We ran rev-vdW-DF2 on MoFe2Ni5 (I4/mmm) (remark: doubtful: it includes the strain energy of another functional's geometry) and found that its formation energy is 0.0 eV/atom.
We ran DFT (LDA) on strontium metasilicate (SrSiO3) (Pna21, orthorhombic) (remark: doubtful: it includes the strain energy of another functional's geometry) and found that its formation energy is -3.3 eV/atom. As measured, SrSiO3 (C2/c) has a formation enthalpy of -1633.9 kJ/mol (298 K).
We ran vdW-DF-cx on C15 Pt2Pr and found that its formation energy is -1.0 eV/atom.
When Ir4Fe (I4/m, tetragonal) is calculated with DFT-HSE06 (remark: not the ground state), the formation energy is -0.1 eV/atom.
When RhW4 (I4/mmm, tetragonal) is calculated with DFT-r2SCAN, the formation energy is 0.2 eV/atom.
When NiMnP (P21/m, monoclinic) is calculated with DFT-r2SCAN, the formation energy is -0.6 eV/atom.
When InBaNaS3 (Cmcm, orthorhombic) is calculated with r2SCAN+rVV10, the formation energy is -1.5 eV/atom.
We ran DFT-r2SCAN on Sr21La6O26 (R3m) and found that its formation energy is -2.9 eV/atom.
When Rb18La5TiSb12O36 (Cm) is calculated with DFT-HSE06, the formation energy is -1.9 eV/atom.
When NbTi2CrN4 (R3m, rhombohedral) is calculated with MACE-MPA-0 (machine-learned potential), the formation energy is -1.2 eV/atom.
We ran DFT-r2SCAN on VCrCa2O6 (C2/m, monoclinic) and found that its formation energy is -2.9 eV/atom.
We ran DFT-r2SCAN on Hf3CeO8 (P-1, triclinic) and found that its formation energy is -3.7 eV/atom.
We ran DFT-r2SCAN on Pr2Ir3Al9 (Cmcm) and found that its formation energy is -0.9 eV/atom.
We ran DFT-r2SCAN on WMoBa2O6 (Fm-3m, cubic) and found that its formation energy is -2.7 eV/atom.
We ran DFT-PBEsol on SnRh4Y2Mg2Si3 (C2/m, monoclinic) and found that its formation energy is -0.8 eV/atom.
When Sn2SrBaF12 (R-3m, rhombohedral) is calculated with DFT-r2SCAN (remark: doubtful: it includes the strain energy of another functional's geometry), the formation energy is -3.3 eV/atom.
We ran DFT-r2SCAN on Al4P2AsSb (P3m1, trigonal) and found that its formation energy is -0.5 eV/atom.
We ran DFT-r2SCAN on Zr3RuS6 (R-3) and found that its formation energy is -1.5 eV/atom.
We ran PET-OMat-S (machine-learned potential) on Cd2ZnS2Te (P3m1) and found that its formation energy is -0.5 eV/atom.
When PtRhRu (Imm2, orthorhombic) is calculated with DFT-r2SCAN, the formation energy is 0.0 eV/atom.
We ran vdW-DF3-opt2 on LiBaB9O15 (R-3c) and found that its formation energy is -2.7 eV/atom.
When Y2La2GePTe2 (Cmmm, orthorhombic) (3 + 3 superlattice) is calculated with DFT-r2SCAN, the formation energy is -1.5 eV/atom.
We ran DFT-r2SCAN on Ru2FeSc3 (P4/mmm, tetragonal) and found that its formation energy is -0.4 eV/atom.
We ran DFT (LDA) on Cd6S5Se (C222, orthorhombic) (remark: doubtful: it includes the strain energy of another functional's geometry) and found that its formation energy is -0.6 eV/atom.